First-principles data

I4Pd2SeTe (space group #6)
functional: PBEsol+DMFT
linear specific heat coefficient γ: 2.248 mJ/(mol K²)

NbTiZn4 (space group #216), (001) plane strained biaxially by -4.5%
functional: PBEsol+DMFT
linear specific heat coefficient γ: 16.458 mJ/(mol K²)

HfZrNbN2 (space group R3m)
functional: PBEsol+DMFT
linear specific heat coefficient γ: 4.790 mJ/(mol K²)

Co4Cs2SSe3 (space group #38)
functional: PBEsol+DMFT
linear specific heat coefficient γ: 60.32 mJ/(mol K²)

beta-AuTi3
functional: PBEsol+DMFT
linear specific heat coefficient γ: 10.656 mJ/(mol K²)

A15 AsV3
functional: PBEsol+DMFT
linear specific heat coefficient γ: 4.844 mJ/(mol K²)

Co4Ga5Rh(110) surface (space group #123), slab thickness = 4.1 Å
functional: PBEsol+DMFT
linear specific heat coefficient γ: 101.9 mJ/(mol K²)

NiPd(11-20) surface (space group #156), slab thickness = 4.0 Å
functional: PBEsol+DMFT
linear specific heat coefficient γ: 48.74 mJ/(mol K²)

Ag2Co4TiW (space group #115)
functional: PBEsol+DMFT
linear specific heat coefficient γ: 5.816 mJ/(mol K²)

Cu5NiCo2 (space group I4/mmm)
functional: PBEsol+DMFT
linear specific heat coefficient γ: 129.20 mJ/(mol K²)

AlCr2(10-10) surface (space group #164), slab thickness = 3.5 Å
functional: PBEsol+DMFT
linear specific heat coefficient γ: 8.784 mJ/(mol K²)

C4Nb6TaW (space group #156), (0001) plane strained biaxially by +0.5%
functional: PBEsol+DMFT
linear specific heat coefficient γ: 9.12 mJ/(mol K²)